Calculated properties

| crystal | symmetry | theory | remark | net moment per formula unit [μB] |
|---|---|---|---|---|
| K3Bi2O2F5 | I4/mmm | r2SCAN | - | 0.00 |
| orthorhombic Pt₃Si | - | r2SCAN | - | 0.00 |
| CoZnTe₂ | R3m | PBEsol | another spin order may be lower | 1.57 |
| OsBe | Pm3̄m | r2SCAN | - | 0.00 |
| KLuMg₆S₈ | R3̄m | r2SCAN | - | 0.00 |
| TiO2 | P21/c | r2SCAN | - | 0.00 |
| MgC₄N₂H₄Cl₂ | Cmmm | r2SCAN | - | 0.00 |
| Cr₃RhN | Pm3̄m | r2SCAN | - | 0.00 |